- tetragonal lead cadmium tin sulfide (Pb₂CdSnS₄) (No. 99): BEEF-vdW conventional cell volume (Z = 1) 208.1 Å³
- monoclinic Ge₃Si₂C (No. 8): PET-OMAD-S (machine-learned potential) conventional cell volume (Z = 2) 208.7 Å³
- Ba4CuAuSi6 (Fmm2): HSE conventional cell volume (Z = 4) 1235 Å³
- monoclinic YKSiS₄ (No. 4): HSE conventional cell volume (14 atoms) 352.4 Å³